Computed values

DFT (r2SCAN) run on Zr2BN (space group Cmcm, orthorhombic), Cd(i) defect (remark: with one B atom pushed out of its site, with the framework broken) finished: binding energy of one added Cd atom = -5.40 eV